Simulation summary

A 2D slab of lithium platinum bromide (Li₂PtBr₆) (space group P3̄1m, no. 162) (2 layers) was studied in MACE-MPA-0+D3(BJ) (machine-learned potential), where its cleavage energy E_cl equals 0.2 J m-2. Within r2SCAN+U+rVV10, thallium chromium titanium chloride (TlCrTiCl₆) (space group C2/c, no. 15) is found to have a magnetic polarization J of 0.24 T. Within r²SCAN, BaMgGa₂ intermetallic (space group P2₁/m, no. 11) is found to have an average volume per atom of 29 Å³ per atom. Within r²SCAN, Tm(HCO₂)₃ (space group R3m, no. 160) (remark: without LO-TO splitting) is found to have an ω_max(Γ) of 3080 cm-1. 4H-GaSe was studied in r2SCAN+rVV10, where its max. phonon frequency equals 310 cm-1, its centroid of the phonon DOS equals 163 cm-1, its equivalent Debye temperature for the first phonon frequency moment equals 313 K, its largest phonon DOS gap equals 45 cm-1, its ZPE equals 30.4 meV/atom and its specific heat c_v at 298 K equals 0.315 J/g·K. In experiments on GaSe (hexagonal, P63/mmc), the Debye temperature is 190 K (at 0 K). Within r²SCAN, actinium scandium neptunium oxide (AcScNpO₆) (space group P3̄1c, no. 163) is found to have a local magnetic moment on Np of 1.01 μB and a local magnetic moment on O of -0.04 μB. CdMnSe2 (space group Cm) was studied in r²SCAN, where its electron effective mass equals 0.17 m0. In on Cd's site in chalcopyrite CdGeAs2 (space group I-42d) (in the growth that favours it most) was studied in r2SCAN+rVV10 with HSE06 band edges, where its defect formation energy at the valence band maximum (q = +1) equals -0.13 eV and its defect formation energy at the valence band maximum (q = 0) equals 0.38 eV. SrPd5Sn2 (space group Immm) was studied in r²SCAN, where its electric field gradient V_zz at Sr equals -3.53 ×10²¹ V/m², its EFG asymmetry (Sr) equals 0.87, its absolute value of the nuclear quadrupole coupling constant of strontium equals 26.0 MHz, its highest Sr NQR frequency equals 4.06 MHz, its electric field gradient V_zz at Sn equals 12.8 ×10²¹ V/m² and its EFG asymmetry (Sn) equals 0.44. 6H-perovskite Ba₃CaO₉Ru₂ was studied in r²SCAN (remark: has imaginary modes), where its wavenumber of the most imaginary phonon mode equals -22 cm-1 and its max. phonon frequency equals 798 cm-1. Within r2SCAN with HSE06 band edges, Li at an interstitial site (Liᵢ) in antifluorite Mg₂Sn (space group Fm3̄m, no. 225) (in the growth that favours it most) is found to have a midgap formation energy of 0.13 eV. O₆SnSrTe (space group P312, no. 149) was studied in r²SCAN, where its Raman shift Δν̃ of the most intense peak equals 686 cm-1, its percent area of the most intense Raman band equals 61, its scattering efficiency of the strongest Raman line equals 190 ×10⁻⁹ per cm per sr, its Raman efficiency summed over all modes equals 300 ×10⁻⁹ per cm per sr and its isotropic average of the electronic dielectric tensor equals 3.23. Within r²SCAN, Ru2AlSi (space group P4/mmm) is found to have a mean atoms-in-molecules (AIM) charge on Ru of -1.48 e, a mean atoms-in-molecules (AIM) charge on Al of 2.11 e and a mean atoms-in-molecules (AIM) charge on Si of 0.84 e. cerium protactinium sulfide (CePaS₄) (space group I4₁/amd, no. 141) was studied in r²SCAN, where its DOS effective mass m_d* of the conduction band equals 6.8 m0, its conduction-band effective DOS at room temperature equals 4.4e+20 cm⁻³, its spacing of the two lowest conduction bands in the spin channel of the CBM equals 0.00 eV, its effective hole mass equals 17 m0, its hole density-of-states effective mass equals 11 m0 and its effective valence band density of states (300 K) equals 8.7e+20 cm⁻³. Within r2SCAN+U, Mg3ZnV8O16 (space group C2) (at 600 K) is found to have a lattice heat conductivity of 11 W/(m·K), a phonon thermal conductivity of the isotopically pure crystal of 11 W/(m·K), a phonon thermal conductivity for a grain size of 100 nm of 6.3 W/(m·K), a phonon thermal diffusivity of 3.1 mm²/s, a heat capacity at constant volume (C_v) of 3.57 MJ/(m³ K) and a heat-capacity-weighted relative anharmonic linewidth (% of phonon frequency) of 1.9. Within HSE06 with spin–orbit coupling, electron carriers in magnesium cadmium oxide (Mg₅CdO₆) (space group C2/m, no. 12) is found to have a thermoelectric power (TEP) at 900 K with doping of 1e+18 per cubic centimetre of -496 μV/K, a thermoelectric power (TEP) at 900 K with doping of 1e+19 per cubic centimetre of -301 μV/K and a thermoelectric power (TEP) at 900 K with doping of 1e+20 per cubic centimetre of -127 μV/K.